With DFT (r2SCAN), we obtain for Ag₂MgS₄Sn (I4̄) a rms displacement along one axis (Sn, 0 K) of 4.0 pm and a rms displacement along one axis (Sn, 300 K) of 11.1 pm. Calculations on CaO₄Y₂ (Fd3̄m) with DFT (r2SCAN) yield a rms displacement along one axis (O, 0 K) of 5.5 pm, a rms displacement along one axis (O, 300 K) of 7.8 pm, a rms displacement along one axis (Ca, 0 K) of 4.7 pm, a rms displacement along one axis (Ca, 300 K) of 7.9 pm, a rms displacement along one axis (Y, 0 K) of 3.5 pm and a rms displacement along one axis (Y, 300 K) of 6.9 pm. With DFT (r2SCAN), we obtain for ilmenite-type zinc metatitanate (R3̄) a rms displacement along one axis (O, 0 K) of 5.4 pm, a rms displacement along one axis (O, 300 K) of 7.5 pm, a rms displacement along one axis (Ti, 0 K) of 3.9 pm, a rms displacement along one axis (Ti, 300 K) of 6.6 pm, a rms displacement along one axis (Zn, 0 K) of 4.2 pm and a rms displacement along one axis (Zn, 300 K) of 7.9 pm. With DFT (r2SCAN), we obtain for B₂Ba₂MgS₆ (C2/m) a rms displacement along one axis (Ba, 0 K) of 4.3 pm and a rms displacement along one axis (Ba, 300 K) of 11.6 pm.